Computed values

When the (10-10) surface of Nb2Mn3Ni (space group P63/mmc) is calculated with r2SCAN meta-GGA, the workfunction is 4.0 eV.
When holes in Na2HPO4 (sodium phosphate dibasic) (space group P21/c, No. 14) is calculated with HSE06 + SOC (remark: The holes are so heavy that they may hop rather than move in bands, which the calculation assumes), the 300 K Seebeck coefficient when doped to 1e+18 carriers per cubic centimeter is 799 μV K⁻¹, the 300 K Seebeck coefficient when doped to 1e+19 carriers per cubic centimeter is 601 μV K⁻¹, the 300 K Seebeck coefficient when doped to 1e+20 carriers per cubic centimeter is 403 μV K⁻¹ and the 300 K Seebeck coefficient when doped to 1e+21 carriers per cubic centimeter is 206 μV K⁻¹.
When NpHIBr (space group R3m, No. 160) is calculated with r²SCAN+rVV10 shifted to the HSE06 gap, the photon energy hν at the 1 per micron onset of direct absorption is 3.28 eV, the computed onset–gap separation (E_onset − E_gap) is 0.00 eV, the photon energy hν at the 10 per micron onset of direct absorption is 3.32 eV, the α_dir(589 nm) is 0.00 per μm and the ideal solar conversion efficiency of a 0.5 micron thick PV cell without phonon-assisted absorption is 2.2 %.
When Cd3Hg2S5 (space group R3m, No. 160) (-3% uniaxial strain along [0001]) is calculated with SevenNet-l3i5+D3(BJ) (machine-learned potential), the volume is 25 Å^3/atom.
We ran r²SCAN+rVV10 on Cs4PbU3S12 (space group Im-3m, No. 229) and found that its bulk modulus B is 53 GPa.
We ran r²SCAN+U on RbCaUBr6 (space group P-31c, No. 163) and found that its mn* parallel to the (001) plane is 6.7 mₑ.
When holes in Sr2AuAs (space group Fm-3m, No. 225) is calculated with r²SCAN + SOC (remark: The undoped crystal's own electrons and holes change the coefficient by 10 μV/K or more up to 10¹⁸ per cm³ at 600 K and up to 10¹⁹ at 900 K, and the second set's often at heavier doping and lower temperature too. Those values hang on the gap, and on giving electrons and holes the same relaxation time. r2SCAN usually makes a gap too narrow. HSE06 gives these bands a gap of 0.72 eV), the 900 K Seebeck coefficient when doped to 1e+18 carriers per cubic centimeter is 36 μV K⁻¹, the 900 K Seebeck coefficient when doped to 1e+19 carriers per cubic centimeter is 391 μV K⁻¹, the 900 K Seebeck coefficient when doped to 1e+20 carriers per cubic centimeter is 278 μV K⁻¹ and the 900 K Seebeck coefficient when doped to 1e+21 carriers per cubic centimeter is 131 μV K⁻¹.
We ran DFT (PBEsol) on chalcopyrite cadmium germanium diphosphide (-0.5% biaxial strain in the (001) plane) and found that its softest optical mode frequency at q = 0 (negative if unstable) is 59.78 cm-1.
When a native Ge interstitial in SrCa3Ge2 (space group Pmc21, No. 26) is calculated with r²SCAN with HSE06 band edges (remark: further charges may be stable), the (+/2+) thermodynamic transition level above the valence band edge is 0.08 eV, the (+/2+) thermodynamic transition level below the conduction band edge is 0.74 eV, the (0/+) thermodynamic transition level above the valence band edge is 0.42 eV, the (0/+) thermodynamic transition level below the conduction band edge is 0.40 eV, the (2-/0) thermodynamic transition level above the valence band edge is 0.81 eV and the (2-/0) thermodynamic transition level below the conduction band edge is 0.01 eV.
When LiEu2(CN2)I3 (space group Fd-3m, No. 227) is calculated with r2SCAN meta-GGA, the shear elastic modulus is 17.0 GPa, the E is 44.3 GPa, the Poisson's ratio (μ) is 0.30, the calculated density is 5.54 g/cc, the incompressibility K is 37.8 GPa and the universal anisotropy factor AU is 0.22.
When K2Si2O5 (space group Cc) is calculated with revPBE+D3, the formation energy from the elements is -2.5 eV atom⁻¹. Measurements on it find a formation enthalpy of -2508.7 kJ/mol (monoclinic, 298 K).
When melt-quenched amorphous 40ZnO·39SnO2·21MgO is calculated with r²SCAN+rVV10 (remark: a learned potential made the glass), the 300 K min. thermal conductivity (Cahill-Pohl) is 1.0 W/m·K, the high-temperature limit of the Cahill-Pohl minimum thermal conductivity is 1.2 W/m·K, the compressional wave velocity is 5.56 km s⁻¹ and the vT is 2.90 km s⁻¹.
We ran r2SCAN meta-GGA on VFe4Pd (space group F-43m) and found that its R(450 nm) is 57 %, its R(550 nm) is 59 %, its R(633 nm) is 57 % and its R(650 nm) is 57 %.
When Pd2Ga2Ge (space group P-3m1, No. 164) is calculated with DFT (PBEsol), the near-Fermi-level density of states (DOS, window half-width ≈ 0.2 eV) is 0.286 states/eV per atom, the Hill shear modulus is 37.61 GPa, the Hill Young's modulus EH is 102.6 GPa, the C11 is 169.9 GPa, the C12 is 98.82 GPa and the C13 is 97.50 GPa.
We ran r²SCAN+U on rhombohedral ferric fluoride and found that its principal component of the electric field gradient at the iron site is -0.31 ×10²¹ V/m², its EFG asymmetry (Fe) is 0.00, its principal component of the electric field gradient at the fluorine site is 11.6 ×10²¹ V/m² and its EFG asymmetry (F) is 0.16.
When LuScB2O6 (space group R-3, No. 148) is calculated with PET-OMAD-S (machine-learned potential), the bulk modulus B is 132 GPa.
We ran DD-RSH-CAM on H at an interstitial site in K2GeSe3 (space group P-1, No. 2) and found that its (-/+) thermodynamic transition level above the valence band edge is 2.17 eV and its (-/+) thermodynamic transition level below the conduction band edge is 1.47 eV.
When Hf2IrRhFe2Ga2 (space group P-4m2, No. 115) is calculated with TPSS (remark: doubtful: it includes the strain energy of another functional's geometry), the formation energy from the elements is -0.6 eV atom⁻¹.
When Ba2CmO4 (space group Pbam, No. 55) is calculated with r2SCAN meta-GGA, the volume is 18 Å^3/atom.
We ran r²SCAN+rVV10 on BaBi3 (space group Pm-3m, No. 221) and found that its spin polarization of the current (negative for minority spin) is 0.00 %, its RMS Fermi velocity vF,rms is 9.93 10⁵ m/s, its minimum directional plasma frequency is 6.28 eV, its ρλ product is 13.1 10⁻¹⁶ Ω m², its resistivity–mean free path product along the most favorable axis is 13.1 10⁻¹⁶ Ω m² and its resistivity scaling figure of merit ρ0 × λ (worst axis) is 13.1 10⁻¹⁶ Ω m².
We ran r²SCAN+rVV10 on C6H4N2O (space group P21/c) and found that its electron DOS effective mass is 11 mₑ, its NC (300 K) is 9.5e+20 cm^-3, its energy of the next conduction band above the lowest one is 0.00 eV, its effective mass of a hole (m*h) is 4.4 mₑ, its m*_DOS,h is 5.9 mₑ and its VB effective density of states at 300 K is 3.6e+20 cm^-3.
When SrMgO2 (space group P4/nmm, No. 129) (on the lattice of BaMgO2) is calculated with AM05 (remark: without LO-TO splitting), the highest-frequency Γ mode without LO–TO splitting is 538 cm-1.
When Sc4CoPd (space group C2/c, No. 15) is calculated with r2SCAN meta-GGA, the calculated density is 4.78 g/cc.
We ran MACE-MPA-0 (machine-learned potential) on CaZr2SeO8 (space group Cmmm) and found that its softest optical mode frequency at q = 0 (negative if unstable) is 89.81 cm-1.
We ran optB88-vdW on a substitutional Hg impurity at the Al site (site 1 of 2) in Nb12MoAl3 (space group Pmmm, No. 47) (1 in 6) and found that its near-Fermi-level density of states (DOS, window half-width ≈ 0.4 eV) is 0.985 states/eV per atom.
We ran HSE06 hybrid DFT on LaPd2GeSb (space group P4/nmm, No. 129) and found that its computed energy gap is 0.0 eV.
When NiInGaO4 (space group P4122, No. 91) is calculated with r²SCAN+U, the max. atomic moment is 1.70 μB, the saturation magnetization is 0.00 T and the energy change from FM to the most stable non-FM ordering is -2.9 meV per magnetic atom.
We ran r²SCAN with hybrid band edges on amorphous La0.8Zn0.2O1.4 on GaN (remark: a learned potential made the glass) and found that its valence-band offset ΔEv (barrier for holes) is 0.241 eV.
We ran r²SCAN+rVV10 on melt-quenched amorphous Sb5Se61S34 (remark: a learned potential made the glass) and found that its specific heat capacity in the harmonic approximation at 500 K is 0.372 J/(g K) and its specific heat capacity in the harmonic approximation at 600 K is 0.376 J/(g K).
We ran r²SCAN+rVV10 on VPtNi (space group P-6m2, No. 187) and found that its near-Fermi-level density of states (DOS, window half-width ≈ 0.2 eV) is 0.637 states/eV per atom and its mean Fermi speed is 4.704 10⁵ m/s.
When the (100) surface of TlSb2I3 (space group C2/m) is calculated with r²SCAN+rVV10, the VBM depth below vacuum is 5.3 eV.
When Nb7B2 (space group Cmmm, No. 65) is calculated with r2SCAN meta-GGA, the volume is 15 Å^3/atom.